Computed values

r2SCAN meta-GGA gives Y3Cu2Ge4 in C2/m a bare conduction-electron plasma energy E$_p$ of 3.28 eV, a smallest principal value of unscreened ħω_p of 2.31 eV, a lowest plasmon energy ħω_pl of 15.05 eV, a solar absorptance α$_s$ (opaque) of 49 %, a visible transmittance T$_{vis}$ at a film thickness of 10 nm of 27 % and a width of the hyperbolic frequency range of 0.00 eV.
PBEsol+DMFT at 600 K with a fixed double counting gives Mn$_3$B in I$\bar{4}$ (double counting: fixed, bands: pbesol, kelvin: 600) a spectral weight on magnetic ions normalised to the total at the poorer edge of the DMFT energy gap, assigned 0 if there is no gap or a broad band sets it of 0.00 %.